{"compound": "BaAuNiAs2", "space_group": "I-4m2", "method": "SevenNet-0 (machine-learned potential)", "remark": "doubtful: it relaxed to a cell whose proportions differ from the given one's by over 8%", "formation energy from the elements [eV/atom]": -0.55}
{"compound": "tetragonal Ti₅Sb₈", "space_group": "I4₁22, tetragonal", "method": "r²SCAN", "(ρλ)_max (worst transport axis) [×10⁻¹⁶ Ω m²]": 114}